Calculated properties

Task: estimate the DFT (r2SCAN) result for In3La6Pt in Pnnm.
Answer: occupation n_5d per La atom 2.1, La 5d-band center vs. E_F (occupied states) -1.59 eV, occupation n_4f per La atom 0.2, La 4f-band center vs. E_F (occupied states) -1.23 eV, occupation n_5d per Pt atom 8.8 and Pt 5d-band center vs. E_F (occupied states) -3.67 eV

Q: What does DFT (r2SCAN) give for Ag4Ge2Si2Y3 in Immm?
A: The occupation n_4p per Ge atom is 3.2, the Ge 4p-band center vs. E_F (occupied states) is -2.79 eV, the occupation n_3p per Si atom is 3.4 and the Si 3p-band center vs. E_F (occupied states) is -3.02 eV.

Q: What does r2SCAN+rVV10 give for InBi5 in Cmmm?
A: The occupation n_5s per In atom is 1.7, the In 5s-band center vs. E_F (occupied states) is -4.36 eV, the occupation n_5p per In atom is 1.5, the occupation n_6s per Bi atom is 1.9, the Bi 6s-band center vs. E_F (occupied states) is -10.84 eV and the occupation n_6p per Bi atom is 3.0.

Task: estimate the DFT (r2SCAN) result for KNiS3U in Cmcm.
Answer: occupation n_3p per K atom 6.0, K 3p-band center vs. E_F (occupied states) -14.42 eV, occupation n_3d per Ni atom 8.7, Ni 3d-band center vs. E_F (occupied states) -1.77 eV, occupation n_6d per U atom 2.6 and occupation n_5f per U atom 2.9

Q: What does DFT (r2SCAN) give for Rh3Ta2Zn in P-3m1?
A: The occupation n_5d per Ta atom is 3.9, the Ta 5d-band center vs. E_F (occupied states) is -3.28 eV, the occupation n_4d per Rh atom is 8.3, the Rh 4d-band center vs. E_F (occupied states) is -3.48 eV, the occupation n_3d per Zn atom is 10 and the Zn 3d-band center vs. E_F (occupied states) is -7.53 eV.

Task: estimate the DFT (r2SCAN) result for SrAgZn2 in Pmn21.
Answer: occupation n_4d per Ag atom 9.9, Ag 4d-band center vs. E_F (occupied states) -5.18 eV, occupation n_3d per Zn atom 10 and Zn 3d-band center vs. E_F (occupied states) -7.45 eV

Q: What does DFT (r2SCAN) give for OTi6 in Cmmm?
A: The occupation n_3d per Ti atom is 2.9, the Ti 3d-band center vs. E_F (occupied states) is -1.44 eV, the occupation n_2p per O atom is 4.9 and the O 2p-band center vs. E_F (occupied states) is -7.39 eV.

Task: estimate the r2SCAN+rVV10 result for AlCs2KP2 in Ibam.
Answer: occupation n_5p per Cs atom 5.9, occupied Cs 5p band centre relative to the VBM -9.76 eV, occupation n_3p per K atom 6.0, occupied K 3p band centre relative to the VBM -14.74 eV, occupation n_3p per Al atom 1.9 and occupation n_3p per P atom 4.5

Task: estimate the DFT (r2SCAN) result for As6Sc5Ti in C2/m.
Answer: occupation n_3d per Sc atom 1.8, occupation n_3d per Ti atom 2.7, Ti 3d-band center vs. E_F (occupied states) -2.71 eV, occupation n_4s per As atom 1.6, As 4s-band center vs. E_F (occupied states) -11.15 eV and occupation n_4p per As atom 4.0

Q: What does DFT (r2SCAN) give for InSbS4 in Imma?
A: The occupation n_5s per In atom is 0.9, the occupied In 5s band centre relative to the VBM is -5.88 eV, the occupation n_5p per In atom is 1.6, the occupation n_5s per Sb atom is 1.4, the occupied Sb 5s band centre relative to the VBM is -10.18 eV and the occupation n_5p per Sb atom is 2.5.

Task: estimate the r2SCAN+U result for Cr3O8Tl in C2/m.
Answer: occupation n_2p per O atom 4.7 and occupied O 2p band centre relative to the VBM -3.08 eV

Q: What does DFT (r2SCAN) give for F6PbRu in P-1?
A: The occupation n_6s per Pb atom is 1.9, the occupied Pb 6s band centre relative to the VBM is -6.30 eV, the occupation n_6p per Pb atom is 0.6, the occupied Pb 6p band centre relative to the VBM is -5.60 eV, the occupation n_4d per Ru atom is 5.6 and the occupied Ru 4d band centre relative to the VBM is -4.14 eV.

Task: estimate the DFT (r2SCAN) result for Au7Ca2 in Cmcm.
Answer: occupation n_5d per Au atom 9.8 and Au 5d-band center vs. E_F (occupied states) -4.52 eV

Q: What does DFT (r2SCAN) give for Fe4InSc in F-43m?
A: The occupation n_5p per In atom is 2.8 and the In 5p-band center vs. E_F (occupied states) is -3.25 eV.

Task: estimate the DFT (r2SCAN) result for Nb9O21(PO4) in I-4.
Answer: occupation n_4d per Nb atom 2.5, occupied Nb 4d band centre relative to the VBM -3.74 eV, occupation n_3p per P atom 1.0, occupied P 3p band centre relative to the VBM -5.31 eV, occupation n_2p per O atom 4.8 and occupied O 2p band centre relative to the VBM -2.48 eV

Q: What does r2SCAN+rVV10 give for Sr2P2S6·10H2O in P-1?
A: The occupation n_3p per S atom is 4.7 and the occupied S 3p band centre relative to the VBM is -1.53 eV.

Task: estimate the DFT (r2SCAN) result for Sr2Ni9Ga in Cmmm.
Answer: occupation n_3d per Ni atom 8.9, Ni 3d-band center vs. E_F (occupied states) -1.72 eV, occupation n_4s per Ga atom 1.4, Ga 4s-band center vs. E_F (occupied states) -7.09 eV, occupation n_4p per Ga atom 2.7 and Ga 4p-band center vs. E_F (occupied states) -3.28 eV

Q: What does r2SCAN+rVV10 give for TlAcSn2Cl8 in P-1?
A: The occupation n_5s per Sn atom is 1.8, the occupied Sn 5s band centre relative to the VBM is -4.33 eV, the occupation n_5p per Sn atom is 1.5, the occupation n_3p per Cl atom is 5.4 and the occupied Cl 3p band centre relative to the VBM is -2.22 eV.

Q: What does r2SCAN+U give for F6Tl2U in Immm?
A: The occupation n_6s per Tl atom is 1.9, the occupied Tl 6s band centre relative to the VBM is -3.61 eV, the occupation n_6p per Tl atom is 0.4, the occupied Tl 6p band centre relative to the VBM is -5.05 eV, the occupation n_6d per U atom is 1.1 and the occupied U 6d band centre relative to the VBM is -5.75 eV.

Q: What does r2SCAN+rVV10 give for AuBaBi2Pt in P21/m?
A: The occupation n_5p per Ba atom is 6.0, the Ba 5p-band center vs. E_F (occupied states) is -13.85 eV, the occupation n_5d per Pt atom is 9.2, the Pt 5d-band center vs. E_F (occupied states) is -3.25 eV, the occupation n_5d per Au atom is 9.8 and the Au 5d-band center vs. E_F (occupied states) is -4.49 eV.

Task: estimate the DFT (r2SCAN) result for CsSbF6 in R-3m.
Answer: occupation n_5p per Cs atom 6.0, occupied Cs 5p band centre relative to the VBM -3.13 eV, occupation n_5s per Sb atom 0.6, occupied Sb 5s band centre relative to the VBM -6.52 eV, occupation n_5p per Sb atom 0.8 and occupied Sb 5p band centre relative to the VBM -3.33 eV

Q: What does DFT (r2SCAN) give for MgIn14Bi in Amm2?
A: The occupation n_5s per In atom is 1.3, the In 5s-band center vs. E_F (occupied states) is -4.54 eV, the occupation n_5p per In atom is 1.7, the In 5p-band center vs. E_F (occupied states) is -3.53 eV, the occupation n_6s per Bi atom is 1.8 and the Bi 6s-band center vs. E_F (occupied states) is -10.71 eV.

Q: What does r2SCAN+rVV10 give for C13H11NO3S in P-1?
A: The occupation n_2p per N atom is 4.1, the occupied N 2p band centre relative to the VBM is -5.33 eV, the occupation n_3p per S atom is 1.6 and the occupied S 3p band centre relative to the VBM is -7.22 eV.

Task: estimate the DFT (r2SCAN) result for AuCuGa in P42/mmc.
Answer: occupation n_3d per Cu atom 9.7, Cu 3d-band center vs. E_F (occupied states) -3.42 eV, occupation n_5d per Au atom 9.6, Au 5d-band center vs. E_F (occupied states) -4.83 eV, occupation n_4s per Ga atom 1.4 and Ga 4s-band center vs. E_F (occupied states) -6.45 eV